Within r²SCAN, TiNb4Ge3 [I4/mcm] is found to have a compression modulus of 183 GPa.
the Ti6Mn5Pt (100) surface [Immm, #71] (Ti6Mn5Pt-terminated, with Ti6Mn5Pt beneath) was studied in r²SCAN, where its WF equals 4.36 eV.
Ga3AlAs2Sb2 [Pmm2, #25] was studied in HSE, where its theoretical lowest direct bandgap equals 0.894 eV.
Within HSE06 + spin-orbit coupling, In0.125Al0.875P/Al0.375Ga0.625As0.5625P0.4375 on GaP(001) is found to have a CBO (Al0.375Ga0.625As0.5625P0.4375 − In0.125Al0.875P) of 0.351 eV, a VBO (In0.125Al0.875P − Al0.375Ga0.625As0.5625P0.4375) of -0.653 eV, a theoretical Eg(In0.125Al0.875P) of 2.093 eV and a theoretical Eg(Al0.375Ga0.625As0.5625P0.4375) of 1.791 eV.
an Ag(100)/Bi2In4S9(100) stack was studied in r²SCAN+rVV10 (remark: this method failed a lab check: work of separation), where its separation work equals 0.403 J/m².
Zr3Ru2Pt [P4/mmm, #123] was studied in LAK (remark: doubtful), where its mean density of states in a window of roughly ±0.2 eV centred on EF equals 0.588 states/eV per atom.
Within r²SCAN, Ba2Al4Ge3Si [P-4m2, #115] is found to have a 450 nm reflectance of 58 %, a 550 nm reflectance of 53 %, a 633 nm reflectance of 51 % and a 650 nm reflectance of 51 %.
Within r²SCAN, MgZn4S5 [P3m1] is found to have an ordinary refractive index of 2.244 and a n (E ∥ c) of 2.241.
Experimentally, NiBe (Pm-3m) has a density of 6.25 g/cm³ (B2). Within r²SCAN, CsCl-type nickel beryllide is found to have a calculated density of 6.48 g/cm3, a ΔE vs. competing phases of -81 meV atom⁻¹, an atomization energy per atom of 4.69 eV per atom and a total density of states (TDOS) at EF of 0.53 per eV per atom.
Ca12MgAg6 [Im-3, #204] was studied in r²SCAN, where its 450 nm reflectance equals 63 %, its 550 nm reflectance equals 72 %, its 633 nm reflectance equals 72 % and its 650 nm reflectance equals 72 %.
BaHfN2O8 [P-3, #147] was studied in HSE, where its volume equals 12.4 Å³/atom.
Within HSE, SrGaF5 [I4/m, #87] is found to have a theoretical E_gap of 8.30 eV.
Gd5V2O12 [C2] (at 300 K) was studied in r²SCAN+U, where its lattice contribution to the thermal conductivity parallel to a equals 6.7 W m-1 K-1, its lattice thermal conductivity along [010] equals 6.9 W m-1 K-1 and its c-axis phonon thermal conductivity kph equals 6.1 W m-1 K-1.
Within GGA-PBEsol, the YTiIr2Al (100) surface [I-4m2, #119] (8.0 Å thin film) is found to have a WF of 3.88 eV.
BaCaRhGa [R3m, #160] was studied in r²SCAN+rVV10 (remark: metallic, and in good metals electrons carry most of the heat), where its K/G equals 3.87, its longitudinal acoustic velocity equals 2.85 km s⁻¹, its shear wave velocity equals 1.25 km s⁻¹, its mean sound speed equals 1.41 km s⁻¹, its Debye temp. equals 132 K and its lower limit of lattice thermal conductivity equals 0.29 W m-1 K-1.
GeSi3C3Sn [Amm2] was studied in PET-OMat-S (machine-learned potential), where its lowest ω_opt(Γ) (< 0 if imaginary) equals 105.6 1/cm.